First-principles data

* Au3Bi (R-3m, rhombohedral): r2SCAN ħω_p 3.61 eV, RMS Fermi velocity 5.41 ×10⁵ m/s, bulk resistivity × electron mean free path 21.7 ×10⁻¹⁶ Ω m², lowest Drude plasma frequency 3.46 eV, ħω_p (max) 3.91 eV, figure of merit ρλ along the optimal transport axis 19.5 ×10⁻¹⁶ Ω m²